Simulation summary

formula & symmetry & case & functional & remark & result \\
\hline
La2MgAu3Ga4 & P-4m2 & - & r2SCAN meta-GGA & - & mean Bader basin volume V$_{Bader}$ of La 22.9 Å³; mean Bader basin volume V$_{Bader}$ of Mg 6.8 Å³; mean Bader basin volume V$_{Bader}$ of Au 27.2 Å³; mean Bader basin volume V$_{Bader}$ of Ga 19.2 Å³ \\
P-3m1 CaMg2Bi2(0001) on I-42d CdGeAs2(100) & - & - & r2SCAN+rVV10 & - & interfacial work of separation 0.95 J/m2; shortest film–substrate distance 2.61 Å \\
ZnGa$_{2}$O$_{4}$ (zinc gallate) & Imma & n-type carriers & r2SCAN + spin-orbit coupling & - & highest power factor normalised by the relaxation time at 300 K 2.1 ×10¹⁰ W/(m K² s); highest power factor normalised by the relaxation time at 600 K 5.8 ×10¹⁰ W/(m K² s); highest power factor normalised by the relaxation time at 900 K 10 ×10¹⁰ W/(m K² s) \\
TmAsS & Pnma & - & r2SCAN meta-GGA & - & plasmonic figure of merit −ε′/ε″ at 633 nm 0.12; solar-weighted absorptance of an optically thick sample 51 %; spectral extent of optical hyperbolicity 0.00 eV; mean ε2 over 800–2500 nm (interband only, no Drude term) 32 \\
K3Ce2ScSe6 & C2/m & - & r2SCAN+rVV10 & - & total magnetic moment per atom 0.0 Bohr magnetons per atom \\
Lu2PdO4 & P21/c & - & G0W0@r2SCAN (with r2SCAN's spin-orbit coupling added) & - & theoretical spin-orbit-corrected G0W0 minimum direct gap 3.42 eV; theoretical difference between the direct and fundamental band gaps (G0W0+SOC) 0.00 eV \\
Zn2InGa2 & I4/mmm & - & r2SCAN meta-GGA & - & reflectance at 450 nm 85 %; reflectance at 550 nm 85 %; reflectance at 633 nm 85 %; reflectance at 650 nm 84 % \\
SrCu$_{4}$Au$_{8}$ & I4/mmm & - & r2SCAN meta-GGA & - & real dielectric function ε$_{1}$(633 nm) -11; imaginary part of the dielectric constant at a wavelength of 633 nm 11 \\
Pt$_{3}$Sn (111)/fluorite-type PbF$_{2}$ (111) & - & - & r2SCAN+rVV10 with HSE06 band edges & - & Schottky barrier height for electrons 2.77 eV \\
Rb$_{2}$CdSnTe$_{4}$ & I$\bar{4}$2m & - & a thermal average over PBEsol's bands (fitted to HSE06's, with spin-orbit coupling) & - & m*$_{cond}$ (electrons, HSE06 bands) 0.397 m0 \\
LiZn (110)/AgInSe$_{2}$ (110) interface & - & - & r2SCAN+rVV10 with HSE06 band edges & this method failed a lab check: a barrier's change between two metals on one substrate & Schottky barrier height for electrons -0.41 eV; Schottky barrier height for holes 1.30 eV \\
Tl$_{2}$Zn(H$_{2}$P$_{2}$O$_{7}$)$_{2}$·2H$_{2}$O & P$\bar{1}$ & - & r2SCAN meta-GGA & - & bandgap pressure coefficient α$_{P}$ -6.4 meV/GPa; theoretical bandgap volume deformation potential α$_{V}$ 0.14 eV; theoretical change in the smallest direct energy gap per unit volumetric strain -0.15 eV; bulk modulus 22.4 GPa \\
Y$_{4}$N & C2/c & - & vdW-DF-cx & - & density of electronic states g(E) within roughly 0.4 eV on either side of the Fermi level 1.264 states/eV per atom \\
ZrRh$_{4}$Zn$_{2}$Ge & P4/mmm & - & r2SCAN meta-GGA & - & mean Bader basin volume V$_{Bader}$ of Zr 12.1 Å³; mean Bader basin volume V$_{Bader}$ of Rh 16.9 Å³; mean Bader basin volume V$_{Bader}$ of Zn 11.2 Å³; mean Bader basin volume V$_{Bader}$ of Ge 12.6 Å³ \\
VCl$_{3}$ (vanadium(III) chloride) & P$\bar{1}$ & - & r2SCAN+U+rVV10 & without LO-TO splitting & maximum zone-center phonon frequency (no LO-TO splitting) 366 cm-1 \\
CaCu$_{2}$(P$_{2}$O$_{7}$)$_{2}$ & P$\bar{1}$ & - & r2SCAN shifted to the HSE06 gap & - & long-wavelength refractive index 1.99; electronic part of the relative permittivity (ε$_{el}$) 3.97; index of refraction at 589 nm 2.37; long-wavelength birefringence 0.400; optical anisotropy Δn (589 nm) 0.757; lowest photon energy with direct absorption coefficient α$_{dir}$ ≥ 1 μm⁻¹ 2.24 eV \\